Co_i in Al5C3N [P63/mmc, #194] was studied in r2SCAN, against HSE06's band edges, where its position of the defect's donor level below E_CBM equals 0.40 eV and its min(ET − EV, EC − ET) for the deepest defect level equals 0.73 eV.
Within a hydrogen-like model (on r2SCAN+rVV10's band mass), Si_Al in AlInO3 [Pnma, #62] (remark: a hydrogen-like estimate) is found to have a position of the defect's donor level below E_CBM of 0.06 eV and a min(ET − EV, EC − ET) for the deepest defect level of 0.06 eV.